DFT results

With HSE06 hybrid DFT, we obtain for Li2WO4 [I-42d] a total spin moment of 0.00 μB/formula unit.